First-principles data

[r2SCAN] MoRhV₂ (space group Cmcm): ΔE_hull = 30 meV atom⁻¹, cohesion energy = 5.38 eV/atom, density of states at the Fermi energy = 0.82 per eV per atom, Sommerfeld parameter γ from the bare DOS at EF = 7.72 mJ/(mol K²), volumetric mass density = 8.98 g/cm^3
[r2SCAN] CGa₆V₁₀ (space group P3̄1m): ΔE_hull = 7 meV atom⁻¹, cohesion energy = 4.55 eV/atom, density of states at the Fermi energy = 0.63 per eV per atom, Sommerfeld parameter γ from the bare DOS at EF = 25.2 mJ/(mol K²), volumetric mass density = 6.91 g/cm^3
[r2SCAN] CMg₂SbSc (space group P4/mmm): ΔE_hull = 0.0 meV atom⁻¹, cohesion energy = 4.04 eV/atom, density of states at the Fermi energy = 0.10 per eV per atom, Sommerfeld parameter γ from the bare DOS at EF = 1.15 mJ/(mol K²), volumetric mass density = 4.26 g/cm^3, DFT+SOC formation energy = -0.514 eV/atom
[r2SCAN] GaSiZr₂ (space group Amm2): ΔE_hull = 8 meV atom⁻¹, cohesion energy = 5.60 eV/atom, density of states at the Fermi energy = 0.41 per eV per atom, Sommerfeld parameter γ from the bare DOS at EF = 3.92 mJ/(mol K²), volumetric mass density = 6.31 g/cm^3
[r2SCAN] As₂Ir₂La (space group P4/nmm): ΔE_hull = 9 meV atom⁻¹, cohesion energy = 5.68 eV/atom, density of states at the Fermi energy = 0.46 per eV per atom, Sommerfeld parameter γ from the bare DOS at EF = 5.45 mJ/(mol K²), volumetric mass density = 11.97 g/cm^3, DFT+SOC formation energy = -0.878 eV/atom
[r2SCAN] MgPt2In4 (space group R-3m): ΔE_hull = 61 meV atom⁻¹, cohesion energy = 3.76 eV/atom, density of states at the Fermi energy = 0.39 per eV per atom, Sommerfeld parameter γ from the bare DOS at EF = 6.51 mJ/(mol K²), volumetric mass density = 9.07 g/cm^3, DFT+SOC formation energy = -0.503 eV/atom
[r2SCAN] TaRh8 (space group I4/mmm): ΔE_hull = 22 meV atom⁻¹, cohesion energy = 5.99 eV/atom, density of states at the Fermi energy = 0.96 per eV per atom, Sommerfeld parameter γ from the bare DOS at EF = 20.34 mJ/(mol K²), volumetric mass density = 13.14 g/cm^3, DFT+SOC formation energy = -0.268 eV/atom
[r2SCAN] AgAlSc (space group P6̄2m): ΔE_hull = 31 meV atom⁻¹, cohesion energy = 3.88 eV/atom, density of states at the Fermi energy = 0.33 per eV per atom, Sommerfeld parameter γ from the bare DOS at EF = 2.31 mJ/(mol K²), volumetric mass density = 5.34 g/cm^3
[r2SCAN] Sc2HfNi (space group Cmcm): ΔE_hull = 63 meV atom⁻¹, cohesion energy = 4.98 eV/atom, density of states at the Fermi energy = 1.02 per eV per atom, Sommerfeld parameter γ from the bare DOS at EF = 9.64 mJ/(mol K²), volumetric mass density = 6.80 g/cm^3, DFT+SOC formation energy = -0.217 eV/atom
[r2SCAN] Pr2CBr (space group P63/mmc): ΔE_hull = 0.0 meV atom⁻¹, density of states at the Fermi energy = 0.40 per eV per atom, Sommerfeld parameter γ from the bare DOS at EF = 3.72 mJ/(mol K²), volumetric mass density = 6.45 g/cm^3
[r2SCAN] Ag₃SrY₂ (space group P4/mmm): ΔE_hull = 29 meV atom⁻¹, cohesion energy = 3.39 eV/atom, density of states at the Fermi energy = 0.73 per eV per atom, Sommerfeld parameter γ from the bare DOS at EF = 10.38 mJ/(mol K²), volumetric mass density = 6.39 g/cm^3
[r2SCAN] La₃NiSn (space group P6₃/mmc): ΔE_hull = 79 meV atom⁻¹, cohesion energy = 4.43 eV/atom, density of states at the Fermi energy = 1.21 per eV per atom, Sommerfeld parameter γ from the bare DOS at EF = 14.30 mJ/(mol K²), volumetric mass density = 6.90 g/cm^3, DFT+SOC formation energy = -0.490 eV/atom
[r2SCAN] As₄Ir₃La₂Ru (space group P4̄m2): ΔE_hull = 1 meV atom⁻¹, cohesion energy = 5.61 eV/atom, density of states at the Fermi energy = 0.40 per eV per atom, Sommerfeld parameter γ from the bare DOS at EF = 9.4 mJ/(mol K²), volumetric mass density = 11.19 g/cm^3, DFT+SOC formation energy = -0.905 eV/atom
[r2SCAN] BaCuMnSe₃ (space group Cmcm): ΔE_hull = 48 meV atom⁻¹, cohesion energy = 3.94 eV/atom, density of states at the Fermi energy = 0.49 per eV per atom, Sommerfeld parameter γ from the bare DOS at EF = 6.90 mJ/(mol K²), volumetric mass density = 5.83 g/cm^3
[r2SCAN] Ca3PdAg2 (space group P4/mmm): ΔE_hull = 27 meV atom⁻¹, cohesion energy = 3.10 eV/atom, density of states at the Fermi energy = 0.57 per eV per atom, Sommerfeld parameter γ from the bare DOS at EF = 8.04 mJ/(mol K²), volumetric mass density = 5.14 g/cm^3
[r2SCAN] AuGa (space group Cmcm): ΔE_hull = 34 meV atom⁻¹, cohesion energy = 3.32 eV/atom, density of states at the Fermi energy = 0.30 per eV per atom, Sommerfeld parameter γ from the bare DOS at EF = 1.42 mJ/(mol K²), volumetric mass density = 11.92 g/cm^3, DFT+SOC formation energy = -0.199 eV/atom